Simulation summary

| Crystal | Space group | Method | Result |
|---|---|---|---|
| MgLiB2H | R3m | PBEsol | volume of the conventional unit cell (hexagonal axes) 143.8 Å³; number of formula units Z 3; volume per atom 9.590 Å³ |
| Ti2Al5 | R-3m | MACE-MPA-0 (machine-learned potential) | volume of the conventional unit cell (hexagonal axes) 349.6 Å³; number of atoms in the cell 21; volume per atom 16.65 Å³ |
| ZnGe3C2 | P3m1 | SG4 | volume of the conventional unit cell 90.50 Å³; number of formula units Z 1 |
| CdCaSeS | R3m | HSE06+D3 | volume of the conventional unit cell (hexagonal axes, Z = 3) 264.0 Å³ |